DFT results

## Cd3Zn2STe4 [Cm]
HSE06 hybrid DFT results
volume of the unit cell: 610.8 Å³
number of formula units Z: 2

## Th4Fe3H22 [P-43m]
r2SCAN meta-GGA results
volume of the unit cell: 274.3 Å³
number of formula units Z: 1
volume per atom: 9.460 Å³

## Ti2CP [P63/mmc]
DFT-LDA results
volume of the unit cell: 95.93 Å³
number of atoms in the cell: 8
volume per atom: 11.99 Å³

## Ga2SbCl [P-6m2]
rev-vdW-DF2 results
volume of the unit cell: 228.8 Å³
number of atoms in the cell: 8

## CdSc2CSn [P4/mmm]
DFT (PBEsol) results
volume of the unit cell (Z = 1): 91.08 Å³
volume per atom: 18.21 Å³

## ordered Sr0.5Ca0.5ScNO [Pm]
N12 results
volume of the unit cell: 129.9 Å³
number of atoms in the cell: 8

## MgGeZnSe3 [P3m1]
TM results
remark: doubtful: the cell isn't fully relaxed
volume of the unit cell: 120.5 Å³
number of atoms in the cell: 6

## ordered Mg0.8Zn0.2S0.4Se0.6 [Imm2]
r2SCAN meta-GGA results
volume of the unit cell (20 atoms): 481.6 Å³

## NaBH4 [P63mc]
DFT (PBE) results
volume of the unit cell (12 atoms): 124.2 Å³

## ZnFeGaO4 [Imma]
PBE+U results
volume of the unit cell (Z = 4): 307.4 Å³
volume per atom: 10.98 Å³

## ordered In0.5Ga0.25Al0.25Sb0.25As0.75 [Pmm2]
DFT (PBEsol) results
volume of the unit cell (8 atoms): 214.5 Å³
volume per atom: 26.81 Å³

## copper indium ditelluride [I-42d]
r2SCAN+rVV10 results
volume of the unit cell (16 atoms): 477.0 Å³

## Ru5Ir7 [Cm]
r2SCAN meta-GGA results
volume of the unit cell: 333.8 Å³
number of formula units Z: 2
volume per atom: 13.91 Å³

## ordered Hf0.5Zr0.5Ti2MoC3 [Pm]
PET-OMat-S (machine-learned potential) results
volume of the unit cell (14 atoms): 171.2 Å³

## Li2B2S5 [C2/c]
r2SCAN+rVV10 results
volume of the unit cell: 547.6 Å³
number of formula units Z: 4

## TiNi3-type ThPd3 [P63/mmc]
MACE-MPA-0 (machine-learned potential) results
volume of the unit cell: 299.3 Å³
number of atoms in the cell: 16
volume per atom: 18.71 Å³